DFT results

tetragonal SiS2 (space group I-42d) by r²SCAN → mean linear thermal expansion coefficient at 300 K 9.049 10⁻⁶/K, mean Grüneisen parameter at 300 K 0.514, heat capacity at constant pressure at 300 K 61.05 J/(mol K), entropy at 298.15 K 68.43 J/(mol K); vs experimental value: SiS2 (Ibam): heat capacity 77.5 J/(mol K) (298 K), standard entropy 80.3 J/(mol K) (298 K)